Crystal, Symmetry, Method, Remark, Result
BaSrIrNiO6, F-43m, LDA, doubtful: the cell isn't fully relaxed, magnetic moment per formula unit 0.00 μB
MgHgCrF6, P42nm, PBE+U, another spin order may be lower, magnetic moment 4.00 μB per formula unit
Rb3Ba2W2O8(AsO4), P21, r2SCAN0, -, total spin moment 0.00 μB/formula unit
La2ZnO2S2, P42/nmc, r2SCAN, -, net magnetic moment 0.00 μB/formula unit
potassium titanium niobium nitride KTi3Nb2N6, P-3m1, r2SCAN, -, magnetic moment 0.00 μB per formula unit
gadolinium telluride GdTe2, P4/nmm, r2SCAN+rVV10, -, total magnetic moment per formula unit 0.00 μB
Y5Te4Se4, C2/m, r2SCAN+rVV10, -, magnetic moment per formula unit 0.00 μB
copper platinum ruthenium oxide Cu2PtRuO5, P2/m, r2SCAN, -, magnetic moment per formula unit 0.54 μB